HSE06 hybrid DFT predicts that LaBrClF in R3m, rhombohedral has a calculated single-layer band gap of 5.64 eV. HSE06 hybrid DFT predicts that FeCeCl$_{6}$ in C2/m, monoclinic has a calculated single-layer band gap of 1.66 eV. HSE06 hybrid DFT gives NaH$_{2}$SI in Pmma, orthorhombic a calculated single-layer band gap of 4.25 eV.